Computed values

Q: What does a learned potential, harmonic, at constant volume, on a structure that the potential relaxed and DFT didn't give for MgPd₂Be (space group P4/mmm) (element: Pd)?
A: The lattice specific heat Cv at 298 K (harmonic phonons, ML potential) is 88.8 J/(mol K).